DFT-PBEsol predicts that a (100)-oriented slab of BeCN2 (roughly 9 angstroms thick, using the ordered phase's crystallographic axes, outermost carbon atoms replaced by silicon) has a mean distance to the nearest neighbour of 1.426 Å, a height between the outermost atoms of 8.591 Å and a distance from a replaced site to the nearest atom of the rest of the film of 1.568 Å.
DFT-PBEsol predicts that LaNiO6Br (P312) (magnetic ordering: 120° spiral) has a mean distance to the nearest neighbour of 1.916 Å.
r²SCAN+rVV10 gives OsS2Br12 (C2/m) (in the OsSe2Br12 lattice) a mean distance to the nearest neighbour of 2.351 Å and a mean distance from the S site to its 3 nearest neighbours of 2.254 Å.
DFT-r2SCAN gives CrPd5Cu2 (I4/mmm) (in the CrNi5Cu2 lattice) a mean distance to the nearest neighbour of 2.448 Å and a mean distance from the Pd site to its 12 nearest neighbours of 2.500 Å.
DFT-HSE06 predicts that the (001) surface of K2TeBr4I2 (C2/m) (6.4 Å film) has a mean distance to the nearest neighbour of 2.902 Å, a distance between the film's outermost nuclei of 4.253 Å and a shortest distance between two atoms of 2.713 Å.
DFT-PBEsol predicts that ZnSnSe (R3m) (on the lattice of HgSnSe) has a mean distance to the nearest neighbour of 2.760 Å and a mean distance from the Zn site to its 8 nearest neighbours of 3.640 Å.
DFT-r2SCAN predicts that beta-Nb2C (+2.25% shear deformation between [11-20] and [1-100]) has a mean distance to the nearest neighbour of 2.177 Å, a shortest distance from Nb to its first shell of neighbours of 2.171 Å and a longest distance from Nb to its first shell of neighbours of 2.226 Å.
HSE06+D3 predicts that a 2D slab of ZrSn2S2Se4 (C2/m) (2 ML) has a mean distance to the nearest neighbour of 2.630 Å, a height between the outermost atoms of 9.552 Å and a mean spacing of the layers of 6.336 Å.